When Ca4PtGe3 (space group #25) is calculated with r²SCAN, the color coordinate L* is 71, the a* is -3, the b* coordinate in CIELAB colour space is 0.00 and the CIE 1976 a,b chroma is 3.